## Ca2PaPuO8 (Cmmm)
r2SCAN results
valence band effective density of states Nv at 300 K: 1.7e+20 cm^-3
valence-band separation Ev1 − Ev2 within the VBM spin channel: 0.34 eV
energy offset to the valence-band maximum of the other spin channel: 0.01 eV

## Al1 Cr1 Mo1 (#107)
r2SCAN results
magnitude of e²qQ/h at the Cr site: 6.31 MHz
Cr NQR frequency ν_NQR (highest line): 3.16 MHz
electric field gradient Vzz at Al: -1.25 ×10²¹ V/m²
ηQ(Al): 0.00
magnitude of e²qQ/h at the Al site: 4.45 MHz
Al NQR frequency ν_NQR (highest line): 1.33 MHz

## Mo(100) on a HfN(100) substrate
r2SCAN+rVV10 results
work per unit area to separate the interface into two free surfaces: 5.94 J m-2
smallest cross-interface atomic separation: 2.18 Å
interfacial contact potential: 1.68 eV

## beta-MoGe2 (I4/mmm)
r2SCAN results
bulk modulus B: 177 GPa

## Ba1 Cu2 In5 (#71)
r2SCAN results
reflectivity for light of wavelength 450 nm: 67 %
reflectivity for light of wavelength 550 nm: 71 %
reflectivity for light of wavelength 633 nm: 71 %
reflectivity for light of wavelength 650 nm: 71 %

## Zr3Co2PdAl3 (P31m), neutral Pd-on-Al antisite, 27-atom cell
v2-sregTM results
DOS near EF (about ±0.4 eV): 0.672 states/eV per atom

## Dy2Ni2In (Cmmm)
r2SCAN results
remark: 4f levels left out
calculated VBM–CBM gap: 0.0 eV

## O2 Pb1 (#62), n-type carriers
HSE06 + spin-orbit coupling results
maximum PF/τ at 300 K: 1.3 ×10¹⁰ W/(m K² s)
maximum PF/τ at 600 K: 4.0 ×10¹⁰ W/(m K² s)
maximum PF/τ at 900 K: 7.2 ×10¹⁰ W/(m K² s)

## C1 N2 O2 Sm2 (#164), N(i)
HSE06 results
remark: further charges may be stable; 4f levels left out
transition level ε(2+/3+) measured from the VBM: 0.21 eV
transition level ε(2+/3+) measured down from the CBM: 4.84 eV
transition level ε(+/2+) measured from the VBM: 1.05 eV
transition level ε(+/2+) measured down from the CBM: 4.00 eV
transition level ε(0/+) measured from the VBM: 1.12 eV
transition level ε(0/+) measured down from the CBM: 3.93 eV

## Cd1 Cs1 Se3 Y1 (#63), Zr(Y)
HSE06 results
transition level ε(0/+) measured from the VBM: 1.99 eV
transition level ε(0/+) measured down from the CBM: 1.14 eV
transition level ε(-/0) measured from the VBM: 3.01 eV
transition level ε(-/0) measured down from the CBM: 0.13 eV

## UHf3C4 (R-3m)
r2SCAN results
density ρ: 12.88 g cm⁻³
formation energy ΔEcp relative to the most competing phases: 10 meV atom⁻¹
cohesive energy: 7.75 eV per atom
N(EF): 0.34 per eV per atom

## Ni2PdSn (Fm-3m), 119Sn Mössbauer spectrum
r2SCAN results
Sn isomer shift relative to CaSnO3 or SnO2: 1.37 mm/s
quadrupole splitting (QS) at the Sn site: 0.00 mm/s

## Co1 Pd2 Sc1 (#123), j: 0.44, double counting: fixed, bands: pbesol, kelvin: 600
PBEsol+DMFT at 600 K with J = 0.44 eV and a fixed double counting, paramagnetic results
DMFT gap in the paramagnetic phase: 0.0 eV
effective mass enhancement from dynamical mean-field theory: 1.91
electronic specific heat coefficient γ per formula unit from dynamical mean-field theory: 25.8 mJ/(mol K²)
largest long-lived local moment along one axis in paramagnetic DMFT: 0.81 Bohr magnetons
maximum DMFT instantaneous local moment √⟨m_z²⟩: 1.47 Bohr magnetons

## Cr1 Nb1 Pt2 (#123)
r2SCAN + spin-orbit coupling results
orbital moment μL of Nb for spins parallel to the c axis: -0.014 Bohr magnetons
orbital magnetic moment of chromium with spins along the a axis: 0.027 Bohr magnetons

## Ni1 Pd2 Ta1 (#139)
LDA results
lowest zone-centre optic mode frequency (negative when imaginary): 141.2 1/cm

## FrBiTe2 (R-3m)
r2SCAN+rVV10 results
energy above hull (E_hull): 0.0 meV atom⁻¹
density ρ: 6.92 g cm⁻³
ΔHf (incl. SOC): -0.645 eV per atom

## Nd3Ni6Ga2 (Im-3m)
r2SCAN results
atomic volume: 17 Å^3/atom

## Ag2 Au5 Zn1 (#139)
r2SCAN results
smallest gold–gold separation d_min: 2.86 Å
shortest Au–Zn distance: 2.86 Å
smallest silver–silver separation d_min: 2.87 Å

## ordered Hg0.8Cd0.2Se0.2Te0.8 (#160)
Stillinger-Weber (force field) results
bulk modulus B: 44 GPa

## Tb2C2Te (C2/c)
r2SCAN results
density ρ: 7.67 g cm⁻³
formation energy ΔEcp relative to the most competing phases: -41 meV atom⁻¹
N(EF): 0.20 per eV per atom

## Ag2 Cs2 Pu1 Se4 (#12)
r2SCAN+rVV10 results
magnetic moment per atom: 0.0 μB/atom

## O6 Sc2 Sr3 (#139), under +6.75% shear between [100] and [001]
PBEsol results
electron effective mass: 1.32 m_e

## Mg5Zn6 (Cmmm)
r2SCAN results
Zn 3d projected DOS at the Fermi level (states/eV per Zn atom): 0.004

## SrCaZn2 (Fm-3m)
r2SCAN results
reflectivity for light of wavelength 450 nm: 60 %
reflectivity for light of wavelength 550 nm: 61 %
reflectivity for light of wavelength 633 nm: 57 %
reflectivity for light of wavelength 650 nm: 55 %